DFT results

[HSE06 hybrid DFT] Ca0.25Sr1.75SiO4 (P21/c), random alloy: theoretical bandgap = 6.33 eV
[r2SCAN meta-GGA] Li2GeF6 (P321): electron polaron coupling constant α = 4.35, polaron binding energy E_pol (electron) = 307 meV, e⁻ polaron eff. mass = 2.4 mₑ, ⟨ħω_LO⟩ = 66 meV